crystal	space group	case	functional	Sommerfeld coefficient γ (r2SCAN, SOC-corrected where applicable) [mJ/(mol K²)]
Th3P4-type La<sub>3</sub>S<sub>4</sub>	-	spin-orbit: if heavy	r²SCAN with the coupling to phonons	49.95
Ca<sub>3</sub>B<sub>7</sub>C<sub>13</sub>	#25	spin-orbit: if heavy	r²SCAN with the coupling to phonons	18.59
GaMg<sub>6</sub>Si<sub>2</sub>	#164	spin-orbit: if heavy	r²SCAN with the coupling to phonons	6.06
Sc2BeSi3	P6/mmm	spin-orbit: if heavy	r²SCAN with the coupling to phonons	3.00